{"formula": "Ta4ZrTe10", "sg": "R3m", "xc": "rVV10", "cell volume V (hexagonal axes) [Å³]": 1296, "number of atoms in the cell": 45, "volume per atom [Å³]": 28.80}